Computed values

crystal; symmetry; theory; volume of the conventional unit cell [Å³]; number of atoms in the cell
ZnSn₄MgO₆; Cm; SevenNet-l3i5+D3(BJ) (machine-learned potential); 424.1; 24